First-principles data

K3Ag2SnCl9 (space group P-3m1) by r²SCAN+rVV10 -> field gradient Vzz (Ag) 1.37 ×10²¹ V/m², field gradient's asymmetry (Ag) 0.00, field gradient Vzz (Sn) -0.16 ×10²¹ V/m², field gradient's asymmetry (Sn) 0.00
V₂CsBr₈ (space group P-1, no. 2) by r²SCAN+U+rVV10 -> field gradient Vzz (Cs) 1.76 ×10²¹ V/m², field gradient's asymmetry (Cs) 0.58, quadrupole coupling size (Cs) 0.146 MHz, highest NQR line (Cs) 0.030 MHz, field gradient Vzz (V) 2.95 ×10²¹ V/m², field gradient's asymmetry (V) 0.71
AlBa₃As₃ (space group Cmce, no. 64) by r²SCAN+rVV10 -> field gradient Vzz (Al) 0.47 ×10²¹ V/m², field gradient's asymmetry (Al) 0.76, quadrupole coupling size (Al) 1.68 MHz, highest NQR line (Al) 0.463 MHz
V₂RhS₄ (space group C2/m, no. 12) by r2SCAN -> field gradient Vzz (Rh) 4.24 ×10²¹ V/m², field gradient's asymmetry (Rh) 0.61, field gradient Vzz (V) 2.12 ×10²¹ V/m², field gradient's asymmetry (V) 0.55, quadrupole coupling size (V) 2.67 MHz, highest NQR line (V) 0.553 MHz
C₆H₄Cl₂CuN₂S (space group P2₁/m, no. 11) by r²SCAN+rVV10 -> field gradient Vzz (Cu) -12.7 ×10²¹ V/m², field gradient's asymmetry (Cu) 0.06, quadrupole coupling size (Cu) 67.6 MHz, highest NQR line (Cu) 33.8 MHz, field gradient Vzz (N) -4.34 ×10²¹ V/m², field gradient's asymmetry (N) 0.95
K₂CsTe₂ (space group P2₁/m, no. 11) by r²SCAN+rVV10 -> field gradient Vzz (Cs) 3.83 ×10²¹ V/m², field gradient's asymmetry (Cs) 0.32, quadrupole coupling size (Cs) 0.318 MHz, highest NQR line (Cs) 0.067 MHz
MgC₂O₄ (space group P2₁/c, no. 14) by r2SCAN -> field gradient Vzz (Mg) -2.61 ×10²¹ V/m², field gradient's asymmetry (Mg) 0.39, quadrupole coupling size (Mg) 12.5 MHz, highest NQR line (Mg) 3.66 MHz, field gradient Vzz (C) 4.09 ×10²¹ V/m², field gradient's asymmetry (C) 0.35
W₂Si (space group Fddd, no. 70) by r2SCAN -> field gradient Vzz (Si) 3.28 ×10²¹ V/m², field gradient's asymmetry (Si) 0.01